Simulation summary

| Formula | Space group | Functional | Remark | Lowest plasmon energy for the electric field along the most conductive direction or averaged over directions [eV] |
|---|---|---|---|---|
| Sr3SbO | Pm-3m | r2SCAN+rVV10, for the best-conducting or the mean polarisation | - | 1.93 |
| terbium monosulfide (TbS) | Pm-3m | r2SCAN, for the best-conducting or the mean polarisation | above a zero of ε1 at 1.91 eV that is too damped to count | 18.08 |